| crystal | symmetry | system | method | remark | result |
|---|---|---|---|---|---|
| monoclinic ZrTiIr | C2/m | Y_{Zr}, 1 in 12 | PBEsol | doubtful: it relaxed to a cell whose proportions differ from the given one's by over 8% | density of states within about 0.4 eV of the Fermi level 0.805 states/eV per atom |
| orthorhombic SrLaVO4 | Fmm2 | - | r2SCAN | - | density of states within about 0.4 eV of the Fermi level 0.234 states/eV per atom; spin polarisation near the Fermi level 99.21 %; largest spin moment on one atom 1.544 μB; energy relative to the Cmmm structure -4.08 meV/atom |
| trigonal Ba2Pt3Zn6 | P31m | H_{i} (q = 0), 33-atom cell | HSE06 | - | density of states within about 0.4 eV of the Fermi level 0.305 states/eV per atom |
| tetragonal RuZn4 | I4/m | Al_{Zn}, 1 in 20 | HSE06 | - | density of states within about 0.4 eV of the Fermi level 0.227 states/eV per atom |
| monoclinic In6PN2Sb3 | Cm | - | PBEsol | - | density of states within about 0.4 eV of the Fermi level 0.229 states/eV per atom |
| tetragonal CrRu2Ga2 | I4/mmm | - | HSE06 | - | density of states within about 0.4 eV of the Fermi level 0.255 states/eV per atom; spin polarisation near the Fermi level 25.27 %; largest spin moment on one atom 2.942 μB |
| Ca4AgAuCu8As6 | I-42m | - | MS-PBEl | - | density of states within about 0.4 eV of the Fermi level 0.300 states/eV per atom |
| monoclinic Sc2InP | C2/m | - | r2SCAN+D3(BJ) | - | density of states within about 0.4 eV of the Fermi level 0.471 states/eV per atom |
| monoclinic ScZr4In | C2/m | Hf_{Sc}, 1 in 6 | HSE06 | - | density of states within about 0.4 eV of the Fermi level 0.759 states/eV per atom |
| tetragonal Y2Sc2CdIn11 | I4mm | middle pair | r2SCAN+SOC | - | density of states within about 0.4 eV of the Fermi level 0.400 states/eV per atom |
| TiCo | Pm-3m | Fe substituting for Co, 1 in 16 | r2SCAN | - | density of states within about 0.4 eV of the Fermi level 0.601 states/eV per atom; spin polarisation near the Fermi level 61.99 %; net spin moment of the cell 13.16 μB; largest spin moment on one atom 1.442 μB |
| tetragonal Mn2Au3Al | P4mm | Ag_{Au} (next to 4 Al, 1 Au and 5 Mn), 1 in 12 | r2SCAN+rVV10 | - | density of states within about 0.4 eV of the Fermi level 0.303 states/eV per atom; spin polarisation near the Fermi level -9.87 %; net spin moment of the cell 34.68 μB; largest spin moment on one atom 4.290 μB |
| trigonal MoRuIrO6 | P-3m1 | at 2 GPa | PBEsol | - | density of states within about 0.4 eV of the Fermi level 0.354 states/eV per atom; spin polarisation near the Fermi level -23.96 % |
| tetragonal YRhAu2 | P4/mmm | Sr_{Y}, 1 in 8 | HISS | doubtful | density of states within about 0.4 eV of the Fermi level 0.098 states/eV per atom |
| tetragonal Ta2Al | I41/amd | V_{Ta} (q = 0) (next to 4 Al and 8 Ta), 24-atom cell | HSE06 | - | density of states within about 0.4 eV of the Fermi level 0.437 states/eV per atom |
| W2GeSi3 | P21/m | As substituting for Ge, 1 in 4 | PBEsol | - | density of states within about 0.4 eV of the Fermi level 0.192 states/eV per atom |
| rhombohedral Ru2IrNiAl4 | R-3m | V_{Ir} (q = 0), 32-atom cell | BLYP | - | density of states within about 0.4 eV of the Fermi level 0.239 states/eV per atom |
| trigonal W2V2STe7 | P3m1 | - | LAK | - | density of states within about 0.4 eV of the Fermi level 0.191 states/eV per atom; spin polarisation near the Fermi level -5.24 %; largest spin moment on one atom 1.194 μB |
| orthorhombic NbCuNi | Pma2 | - | HISS | - | density of states within about 0.4 eV of the Fermi level 0.911 states/eV per atom |
| rhombohedral ZnW17N18 | R3m | - | PBEsol | doubtful: the average over energy may be far from the value at the Fermi level itself, and can even change the other way | density of states within about 0.4 eV of the Fermi level 0.463 states/eV per atom |
| PbSn4HgSe6 | P2/m | +2% biaxial strain in the (010) plane | r2SCAN | - | density of states within about 0.4 eV of the Fermi level 0.199 states/eV per atom; energy relative to the unstrained cell 4.502 meV/atom; mean in-plane stress, positive in tension 1.308 GPa |
| cubic RuFeCoGa | F-43m | - | v2-sregTM | - | density of states within about 0.4 eV of the Fermi level 0.694 states/eV per atom; spin polarisation near the Fermi level 22.72 %; largest spin moment on one atom 2.758 μB |
| BaCaPt4Bi2Sb2 | P21/m | 2 + 2 superlattice | PBEsol | - | density of states within about 0.4 eV of the Fermi level 0.484 states/eV per atom |
| cubic ZrTiCo4 | F-43m | - | BLYP | - | density of states within about 0.4 eV of the Fermi level 1.313 states/eV per atom |
| NbPd6Cu | P4/mmm | neutral Cu-on-Pd antisite (next to 4 Cu and 8 Pd), 32-atom cell | r2SCAN | - | density of states within about 0.4 eV of the Fermi level 0.650 states/eV per atom |
| rhombohedral Pd4Ga3Ge | R3 | Pb_{Ga}, 1 in 12 | HSE06 | - | density of states within about 0.4 eV of the Fermi level 0.213 states/eV per atom |
| tetragonal Ru2ZnAl3 | P4/mmm | Li_{Zn}, 1 in 4 | r2SCAN+SOC | doubtful | density of states within about 0.4 eV of the Fermi level 0.309 states/eV per atom |
| tetragonal Ca2Pd9Bi | P4/mmm | Pt_{Pd} (site 1 of 4), 1 in 18 | WC | - | density of states within about 0.4 eV of the Fermi level 0.673 states/eV per atom |
| tetragonal YMnRuSi2 | I-4m2 | - | r2SCAN+rVV10 | - | density of states within about 0.4 eV of the Fermi level 0.321 states/eV per atom; spin polarisation near the Fermi level 16.69 %; largest spin moment on one atom 3.084 μB; energy of mixing from YMn2Si2 and YRu2Si2 in the I4/mmm structure -43.99 meV/atom |
| Ge7SiC4 | P3m1 | neutral Ge-on-C antisite (site 1 of 4), 36-atom cell | r2SCAN+SOC | - | density of states within about 0.4 eV of the Fermi level 0.163 states/eV per atom |
| Ba2LiAg3Ge4 | P-4m2 | - | PBEsol | - | density of states within about 0.4 eV of the Fermi level 0.511 states/eV per atom |
| orthorhombic YPtNi3Pd | Imma | - | r2SCAN | - | density of states within about 0.4 eV of the Fermi level 0.975 states/eV per atom |